Simulation summary

La$_{2}$Cu$_{2}$GeSn in P$\bar{6}$m2 was studied in SG4, where its volume of the conventional unit cell equals 135.9 Å³, its number of formula units Z equals 1 and its volume per atom equals 22.66 Å³.

Within PET-OMat-S (machine-learned potential), BaPb$_{4}$Te$_{5}$ in Immm is found to have a volume of the conventional unit cell of 746.5 Å³ and a number of formula units Z of 2.

Within optB88-vdW, CdP$_{4}$ in P2$_{1}$/c is found to have a volume of the conventional unit cell (Z = 2) of 210.1 Å³.

Within PET-MAD-S 1.6 (machine-learned potential), zincblende ZnS in F$\bar{4}$3m is found to have a volume of the conventional unit cell of 156.6 Å³, a number of formula units Z of 4 and a volume per atom of 19.58 Å³.

rocksalt MgSe was studied in DFT-r2SCAN, where its volume of the conventional unit cell (Z = 4) equals 163.1 Å³.

CuGa$_{5}$ in I4/mcm was studied in DFT-r2SCAN, where its volume of the conventional unit cell (24 atoms) equals 398.6 Å³.

Ti$_{3}$NbCN$_{3}$ in P4mm was studied in PET-MAD-S 1.6 (machine-learned potential), where its volume of the conventional unit cell (Z = 1) equals 80.48 Å³ and its volume per atom equals 10.06 Å³.

WNiBe in Imma was studied in DFT-r2SCAN, where its volume of the conventional unit cell equals 133.2 Å³, its number of formula units Z equals 4 and its volume per atom equals 11.10 Å³.

Within DFT-PBE, CsSn$_{4}$As$_{3}$ in P4/mmm is found to have a volume of the conventional unit cell (Z = 1) of 273.6 Å³.

ilmenite-type ZnSnO$_{3}$ was studied in DFT-PBE, where its volume of the conventional unit cell (hexagonal axes, 30 atoms) equals 355.9 Å³.

Within TM, Nb$_{10}$Si$_{7}$ in P$\bar{3}$1m is found to have a volume of the conventional unit cell (17 atoms) of 268.3 Å³ and a volume per atom of 15.78 Å³.

Within DFT-PBEsol, In3GaAl2P6 in C222 is found to have a volume of the conventional unit cell (24 atoms) of 545.1 Å³.

Within SevenNet-0 (machine-learned potential), Ba$_{2}$SrCaZr$_{4}$O$_{12}$ in I4/mmm is found to have a volume of the conventional unit cell of 600.2 Å³ and a number of formula units Z of 2.

Within DFT-r2SCAN, LiIr$_{5}$Be$_{6}$ in Immm is found to have a volume of the conventional unit cell (24 atoms) of 256.3 Å³.

Ti$_{3}$InN$_{4}$ in Pm$\bar{3}$m was studied in DFT-PBEsol, where its volume of the conventional unit cell (8 atoms) equals 81.64 Å³ and its volume per atom equals 10.21 Å³.

Within PET-OMAD-S (machine-learned potential), CaPtO$_{3}$ in Cmcm is found to have a volume of the conventional unit cell (20 atoms) of 225.8 Å³.